We ran r2SCAN on the Ca-Rh-Zn compound Ca2RhZn3 in P6_3/mmc, #194 and found that its nearest-neighbour spacing d(Zn–Zn) is 2.60 Å, its shortest Rh–Zn bond length is 2.70 Å and its shortest Ca–Rh bond length is 3.14 Å.

When the (10-17) face of sodium neodymium bromide Na3NdBr6 in R-3, #148 is calculated with r2SCAN+rVV10 (remark: perhaps lowered by a distortion), the γ_surf is 0.26 J/m².

We ran r2SCAN on Mg3BN3 (magnesium boron nitride) in P6_3/mmc, #194 and found that its compression modulus is 108 GPa.

We ran r2SCAN on ZrNiZn5 in P4/mmm and found that its plasma frequency is 4.70 eV, its RMS Fermi velocity is 5.97 ×10⁵ m/s, its product of resistivity and mean free path is 14.0 ×10⁻¹⁶ Ω m², its smallest intraband plasma frequency is 4.60 eV, its maximum Drude plasma frequency is 4.75 eV and its ρλ along the most favorable axis is 13.5 ×10⁻¹⁶ Ω m².